We ran DD-RSH-CAM on P2Cl4 (P-1) and found that its theoretical excess of the smallest direct bandgap over the fundamental bandgap at the DD-RSH-CAM level is 0.22 eV.
When YAlTiO$_5$ (C2/c) is calculated with DD-RSH-CAM with spin-orbit coupling, the theoretical excess of the smallest direct bandgap over the fundamental bandgap at the DD-RSH-CAM level is 0.16 eV.
When Si$_2$TeS$_2$ (Cc) is calculated with DD-RSH-CAM with spin-orbit coupling, the theoretical excess of the smallest direct bandgap over the fundamental bandgap at the DD-RSH-CAM level is 0.36 eV.
When Ga$_2$Te$_3$ (Cc) is calculated with DD-RSH-CAM with spin-orbit coupling, the theoretical excess of the smallest direct bandgap over the fundamental bandgap at the DD-RSH-CAM level is 0.21 eV.
When Ba$_2$Ag$_2$HfSe$_5$ (C2/m) is calculated with DD-RSH-CAM with spin-orbit coupling, the theoretical excess of the smallest direct bandgap over the fundamental bandgap at the DD-RSH-CAM level is 0.43 eV.
When ordered Hg$_{0.25}$Cd$_{0.75}$S (P-43m) is calculated with DD-RSH-CAM with spin-orbit coupling, the theoretical excess of the smallest direct bandgap over the fundamental bandgap at the DD-RSH-CAM level is 0.00 eV.
We ran DD-RSH-CAM with spin-orbit coupling on K$_2$TaSbO$_6$ (R3) and found that its theoretical excess of the smallest direct bandgap over the fundamental bandgap at the DD-RSH-CAM level is 0.00 eV.